Simulation summary

| Compound | Symmetry | Method | Result |
|---|---|---|---|
| InCl | Fm-3m, no. 225 | DFT-HSE06 | cell volume V (Z = 4) 270.2 Å³ |
| Zr$_{6}$CuTe$_{2}$ | P-62m, no. 189 | SG4 | volume of the conventional unit cell 187.5 Å³; number of formula units Z 1 |
| Pt4AlGa3Ge4 | P-43m | AM05 | unit cell volume (12 atoms) 209.6 Å³ |
| KTlH$_{2}$F$_{4}$ | I422, no. 97 | MS1 | unit cell volume (Z = 2) 239.3 Å³ |
| InGaPBi | P3m1 | SevenNet-l3i5 (machine-learned potential) | volume of the conventional unit cell 119.1 Å³; number of formula units Z 1; volume per atom 29.78 Å³ |
| FeRuO4 | P21/c | r2SCAN+U | cell volume V 126.4 Å³; number of formula units Z 2 |
| cubic perovskite BaTiO$_{3}$ | - | DFT-PBEsol | unit cell volume 63.21 Å³; number of atoms in the cell 5 |
| TaTi3Ru2Rh2Co4Al4 | Fmm2 | PET-OMat-S (machine-learned potential) | cell volume (64 atoms) 865.2 Å³ |